Calculated properties

| Compound | Symmetry | Method | Result |
|---|---|---|---|
| orthorhombic CsNa2CuCl4 | Cmcm, No. 63 | r2SCAN + spin-orbit coupling | valence spin splitting 0.00 meV; valence spin splitting coefficient α 0.00 eV Å; conduction spin splitting 0.00 meV; conduction spin splitting coefficient α 0.00 eV Å |
| BaMgSi | Pnma | r2SCAN + spin-orbit coupling | valence spin splitting 0.00 meV; valence spin splitting coefficient α 0.00 eV Å; conduction spin splitting 0.00 meV; conduction spin splitting coefficient α 0.00 eV Å |
| rhombohedral BiInS2 | R3m, No. 160 | r2SCAN + spin-orbit coupling | valence spin splitting 200 meV; valence spin splitting coefficient α 1.2 eV Å; conduction spin splitting 430 meV; conduction spin splitting coefficient α 2.6 eV Å |
| cubic ZnHfF6 | Fm-3m, No. 225 | r2SCAN + spin-orbit coupling | valence spin splitting 0.00 meV; valence spin splitting coefficient α 0.00 eV Å; conduction spin splitting 0.00 meV; conduction spin splitting coefficient α 0.00 eV Å |
| triclinic C18H13N3 | P-1, No. 2 | r2SCAN + spin-orbit coupling | valence spin splitting 0.00 meV; valence spin splitting coefficient α 0.00 eV Å; conduction spin splitting 0.00 meV; conduction spin splitting coefficient α 0.00 eV Å |
| cubic Ra2MgTeO6 | Fm-3m, No. 225 | r2SCAN + spin-orbit coupling | valence spin splitting 0.00 meV; valence spin splitting coefficient α 0.00 eV Å; conduction spin splitting 0.00 meV; conduction spin splitting coefficient α 0.00 eV Å |
| monoclinic Rb2PbCd2Te4 | C2/m, No. 12 | r2SCAN + spin-orbit coupling | valence spin splitting 0.00 meV; valence spin splitting coefficient α 0.00 eV Å; conduction spin splitting 0.00 meV; conduction spin splitting coefficient α 0.00 eV Å |
| orthorhombic Cs2CuNbS4 | Fddd, No. 70 | r2SCAN + spin-orbit coupling | valence spin splitting 0.00 meV; valence spin splitting coefficient α 0.00 eV Å; conduction spin splitting 0.00 meV; conduction spin splitting coefficient α 0.00 eV Å |
| orthorhombic Ag2TeSe2S | Cmc21, No. 36 | r2SCAN + spin-orbit coupling | valence spin splitting 39 meV; conduction spin splitting 55 meV |
| TiNb(PO4)3 | R3c | r2SCAN + spin-orbit coupling | valence spin splitting 0.00 meV; conduction spin splitting 5 meV |
| monoclinic C14H10Cl2N2 | P21/c, No. 14 | r2SCAN + spin-orbit coupling | valence spin splitting 0.00 meV; valence spin splitting coefficient α 0.00 eV Å; conduction spin splitting 0.00 meV; conduction spin splitting coefficient α 0.00 eV Å |
| monoclinic Na2BaCeBr8 | P2/m, No. 10 | r2SCAN + spin-orbit coupling | valence spin splitting 0.00 meV; valence spin splitting coefficient α 0.00 eV Å; conduction spin splitting 0.00 meV; conduction spin splitting coefficient α 0.00 eV Å |
| tetragonal Fr2PoBr2Cl4 | I4/mmm, No. 139 | r2SCAN + spin-orbit coupling | valence spin splitting 0.00 meV; valence spin splitting coefficient α 0.00 eV Å; conduction spin splitting 0.00 meV; conduction spin splitting coefficient α 0.00 eV Å |
| Ba4Te3S | Pmmm | r2SCAN + spin-orbit coupling | valence spin splitting 0.00 meV; valence spin splitting coefficient α 0.00 eV Å; conduction spin splitting 0.00 meV; conduction spin splitting coefficient α 0.00 eV Å |
| monoclinic C18H24Br4I2S8 | C2/m, No. 12 | r2SCAN + spin-orbit coupling | valence spin splitting 0.00 meV; valence spin splitting coefficient α 0.00 eV Å; conduction spin splitting 0.00 meV; conduction spin splitting coefficient α 0.00 eV Å |
| orthorhombic Ba2BiInS5 | Cmc21, No. 36 | r2SCAN + spin-orbit coupling | valence spin splitting 3 meV; conduction spin splitting 35 meV |
| hexagonal Y2(SeO3)3 | P63/m, No. 176 | r2SCAN + spin-orbit coupling | valence spin splitting 0.00 meV; valence spin splitting coefficient α 0.00 eV Å; conduction spin splitting 0.00 meV; conduction spin splitting coefficient α 0.00 eV Å |
| Cs2CuAl3F12 | R-3m | r2SCAN + spin-orbit coupling | valence spin splitting 0.00 meV; valence spin splitting coefficient α 0.00 eV Å; conduction spin splitting 0.00 meV; conduction spin splitting coefficient α 0.00 eV Å |
| Fr2NaLaBr6 | Fm-3m | r2SCAN + spin-orbit coupling | valence spin splitting 0.00 meV; valence spin splitting coefficient α 0.00 eV Å; conduction spin splitting 0.00 meV; conduction spin splitting coefficient α 0.00 eV Å |
| PbZrS3 | Pnma | r2SCAN + spin-orbit coupling | valence spin splitting 0.00 meV; valence spin splitting coefficient α 0.00 eV Å; conduction spin splitting 0.00 meV; conduction spin splitting coefficient α 0.00 eV Å |
| κ-Ga2O3 | - | r2SCAN + spin-orbit coupling | valence spin splitting 1 meV; conduction spin splitting 0.00 meV |
| triclinic Ba2PdH2S10O34 | P-1, No. 2 | r2SCAN + spin-orbit coupling | valence spin splitting 0.00 meV; valence spin splitting coefficient α 0.00 eV Å; conduction spin splitting 0.00 meV; conduction spin splitting coefficient α 0.00 eV Å |
| barium chlorapatite (Ba5(PO4)3Cl) | - | r2SCAN + spin-orbit coupling | valence spin splitting 0.00 meV; valence spin splitting coefficient α 0.00 eV Å; conduction spin splitting 0.00 meV; conduction spin splitting coefficient α 0.00 eV Å |
| orthorhombic RbAs | P212121, No. 19 | r2SCAN + spin-orbit coupling | valence spin splitting 0.00 meV; valence spin splitting coefficient α 0.21 eV Å; conduction spin splitting 0.00 meV; conduction spin splitting coefficient α 0.09 eV Å |